First-principles data

formula & symmetry & method & result \\
\hline
Bi2Po2Te & R-3m & r2SCAN+rVV10 & magnetic moment per formula unit 0.00 μB \\
Ni-Cd-In compound Ni3Cd2In & P6/mmm & r2SCAN & total magnetic moment per formula unit 0.00 μB \\
Y-Ni-Sn compound Y3NiSn3 & C2/m & r2SCAN+rVV10 & net moment per formula unit 0.00 μB \\
cadmium zinc tin nitride (CdZn3Sn4N8) & P-4m2 & r2SCAN+rVV10 & net magnetic moment 0.00 μB per formula unit \\